Computed values

1. Al2N4ScY(11-20) slab (R3m), 7.8 Å film: HISS surface electron affinity 1.79 eV
2. As2Bi4Se3(0001) slab (P-3m1), terminated by Se over Bi, from the bulk band edges: HSE06 surface electron affinity 5.04 eV
3. K2NiF4-type Ca2O4Si(100) slab, 3.6 Å film: LDA surface electron affinity 1.20 eV
4. AlCu2InS3Se(10-1) slab (P1), terminated by Cu over Se, from the bulk band edges: HSE06 surface electron affinity 4.16 eV
5. I6Li2Se (R-3), 2D form, 2 layers: r2SCAN+D4 surface electron affinity 4.58 eV
6. CaCdI4 (C2/m), 2D form, 1 layer: HSEsol surface electron affinity 3.85 eV
7. BaMg2O7Ti2(110) slab (Imm2), terminated by a half layer of O over MgO, from the bulk band edges: HSE06 surface electron affinity 3.23 eV
8. B4GaNa3O9(120) slab (P21/m), terminated by O over O, Na and B, from the bulk band edges: r2SCAN surface electron affinity 1.80 eV
9. orthorhombic CdF3K(100) slab (Pnma), terminated by 2 F over K, from the bulk band edges: HSE06 surface electron affinity 3.27 eV
10. Ba3In4O9(01-12) slab (R32), terminated by BaO over O, from the bulk band edges: HSE06 surface electron affinity 1.86 eV
11. Zn4P6N12Se (I-43m), (100) surface, ending in half a plane of P over 2 Zn, from the bulk band edges: HSE06 surface electron affinity 1.38 eV
12. AgMnS4Sn(110) slab (Imma), terminated by a half layer of Ag over S, from the bulk band edges: HSE06 surface electron affinity 5.61 eV